DFT results

Within DFT-LDA, Lu1 Nb1 O2 Se2 (space group P4̄m2) is found to have a unit cell volume of 110.2 Å³ and a number of atoms in the cell of 6.
As2 B6 N3 Sb1 (space group Cm) was studied in DFT (r2SCAN), where its cell volume (24 atoms) equals 245.1 Å³.
Within DFT-LDA, I1 Se2 (space group C2/m) is found to have a unit cell volume (Z = 4) of 352.7 Å³.
clausthalite (PbSe) was studied in rev-vdW-DF2, where its conventional cell volume (Z = 4) equals 234.3 Å³.
Within hybrid DFT (HSE06), Ga2 La1 (space group P6/mmm) is found to have a cell volume V (3 atoms) of 71.96 Å³ and a volume per atom of 23.99 Å³.
Ce1 Cu2 F8 K1 (space group I422) was studied in r2SCAN+U, where its unit cell volume equals 346.8 Å³, its number of formula units Z equals 2 and its volume per atom equals 14.45 Å³.
Within DFT (PBEsol), Ag2 F6 Ga1 Hg1 (space group C2/m) is found to have a unit cell volume (20 atoms) of 267.4 Å³.
Ru1 Si2 Zr2 (space group Immm) was studied in r2SCAN+SOC, where its cell volume (Z = 2) equals 167.2 Å³ and its volume per atom equals 16.72 Å³.